First-principles data

1. glassy Si0.74H0.26 (2.272 g/cc): r2SCAN+rVV10 (remark: a learned potential made the glass) Cahill-Pohl minimum thermal conductivity at 300 K 1.1 W/(m K), Cahill-Pohl minimum thermal conductivity at high temperature 1.4 W/(m K), longitudinal speed of sound 7.32 km/s, transverse speed of sound 4.09 km/s
2. Sc6Cu2O (100) (space group P21/c, No. 14): r2SCAN+rVV10 surface energy 1.78 J/m2
3. C11H9NO2 (space group P-1, No. 2): hybrid DFT (HSE06) calculated band gap 2.46 eV
4. La2Ni3MnGa4 (space group P-4m2, No. 115): DFT (LDA) net moment 0.24 μB/atom
5. La2Ru3Fe (space group R-3m, No. 166): SevenNet-l3i5 (machine-learned potential) (remark: without LO-TO splitting) top optical phonon 155 cm-1
6. Li4PdAl3 (space group P-4m2, No. 115): DFT (r2SCAN) energy of formation -0.38 eV/atom
7. K2CaYbSb2 (space group P-4m2, No. 115): hybrid DFT (HSE06) calculated band gap 1.82 eV
8. NaZnRhF6 (space group P-31c, No. 163): DFT (r2SCAN) mean Bader charge (Na) 0.92 e, mean Bader charge (Zn) 1.51 e, mean Bader charge (Rh) 1.66 e, mean Bader charge (F) -0.68 e
9. Ge(111) contacted by Ni2Ga3: r2SCAN with HSE06 band edges (remark: this method failed its lab check) electron barrier 0.48 eV, hole barrier 0.17 eV
10. ordered Si3.5Ge1.5C2 (space group P1, No. 1), neutral Si-site vacancy (site 6 of 7), simulation box of 28 atoms: DFT (r2SCAN) (remark: doubtful: the cell, or its vacuum, may be too small for this result) density of states within about 0.4 eV of the Fermi level 0.180 states/eV per atom
11. RbIrS2 (space group R-3m, No. 166): r2SCAN shifted to the HSE06 gap calculated onset above band gap 0.23 eV, onset of direct absorption at 10 per μm 2.98 eV, direct absorption at 589 nm 0.00 per μm, efficiency of an ideal solar cell 0.5 μm thick by direct absorption 10.9 %
12. Sc2IrIn (space group P4/mmm), (001) surface: DFT (r2SCAN) surface energy 1.38 J/m2
13. Sr2Cu5Zn5 (space group Pmmm): DFT (r2SCAN) (remark: metallic, and in good metals electrons carry most of the heat) bulk over shear modulus 2.31, longitudinal sound speed 4.28 km/s, transverse sound speed 2.24 km/s, mean sound speed 2.51 km/s, Debye temperature 291 K, minimum lattice thermal conductivity 0.74 W/(m K)
14. TiWCN (space group Amm2, No. 38): SevenNet-0 (machine-learned potential) lowest optical phonon at the zone centre (negative if imaginary) 88.04 cm⁻¹
15. Ca2Sn3O8 (space group P63mc, No. 186): DFT (r2SCAN) hole mass (in the ab plane) 37 m_e, hole mass (along c) 11 m_e
16. Li2PbSiS4 (space group I-42m, No. 121): DFT (r2SCAN) energy of formation -1.09 eV/atom
17. Zn2ScNO2 (space group Cmc21, No. 36): DFT (r2SCAN) (remark: without LO-TO splitting) top optical phonon 610 cm-1
18. tetragonal zirconium tetrafluoride: DFT (r2SCAN) mean Bader charge (Zr) 2.94 e, mean Bader charge (F) -0.73 e
19. Mg3HfPd4 (space group P4/mmm): DFT-PBEsol lowest optical phonon at the zone centre (negative if imaginary) 58.76 cm⁻¹
20. CsSnIO6 (space group P312, No. 149): r2SCAN shifted to the HSE06 gap onset of direct absorption at 1 per μm 4.88 eV, calculated onset above band gap 0.71 eV, onset of direct absorption at 10 per μm 5.28 eV, direct absorption at 589 nm 0.00 per μm, efficiency of an ideal solar cell 0.5 μm thick by direct absorption 0.0 %
21. CrPdPt2 (space group P4/mmm): DFT (r2SCAN) unscreened plasma energy of free electrons 5.58 eV, least unscreened plasma energy over polarisations 5.49 eV, lowest plasmon 21.52 eV, plasmonic quality −ε1/ε2 at 633 nm 0.59, sunlight absorbed by an opaque piece 27 %, daylight through a 10 nm film 23 %
22. InSb(100) covered by LiGa(100): r2SCAN+rVV10 (remark: this method failed a lab check: work of separation) work of separation 1.44 J/m²
23. Rb2HfO2(OH)2 (space group C2/m, No. 12): DFT (r2SCAN) mean electron mass 0.47 m_e
24. SrPdSi (space group P213, No. 198): HSE06+SOC undoped conductivity over relaxation time (300 K) 150 ×10¹⁸ per Ω m s, undoped conductivity over relaxation time (600 K) 150 ×10¹⁸ per Ω m s, undoped conductivity over relaxation time (900 K) 150 ×10¹⁸ per Ω m s